Simulation summary

We ran r²SCAN with HSE06 band edges on N on O's site in K2NiF4-type Ca2GeO4 in I4/mmm (site 4c at 0 0.5 0) (remark: further charges may be stable) and found that its number of unpaired electrons (q = +3) is 2, its number of unpaired electrons (q = +2) is 1, its number of unpaired electrons (q = 0) is 1 and its number of unpaired electrons (q = -1) is 0.00.